Computed values

Cs2S4Sn2Sr (C2/m) by HSE06 hybrid DFT -> average nearest-neighbor distance for sulfur atoms 2.579 Å